DFT results

We ran r2SCAN meta-GGA on Co16 Fe1 Mn7 Si8 in Fm-3m and found that its unit cell volume is 1394 Å³ and its number of atoms in the cell is 128.

We ran r2SCAN meta-GGA on Ag1 Cu3 Zn1 in C2/c and found that its unit cell volume (Z = 4) is 261.2 Å³.

When Al3 Ga2 N5 in R-3m is calculated with MACE-MPA-0 (machine-learned potential), the unit cell volume (hexagonal axes) is 265.8 Å³ and the number of formula units Z is 3.

We ran r2SCAN meta-GGA on F8 Pb2 Tc1 in C2/m and found that its unit cell volume is 360.6 Å³ and its number of formula units Z is 2.

When K3 Lu7 Na2 O13 in Pmn2₁ is calculated with r2SCANh, the unit cell volume is 711.0 Å³ and the number of atoms in the cell is 50.

When B3 Hf2 in Cmcm is calculated with DFT (PBEsol), the unit cell volume (Z = 4) is 217.6 Å³ and the volume per atom is 10.88 Å³.

When Al1 Fe1 H6 Na1 in P4₂/mmc is calculated with r2SCAN+rVV10, the unit cell volume (18 atoms) is 149.6 Å³ and the volume per atom is 8.310 Å³.

We ran SevenNet-l3i5 (machine-learned potential) on Sr2ZrTiO6 in P4/mmm and found that its unit cell volume is 136.0 Å³ and its number of formula units Z is 1.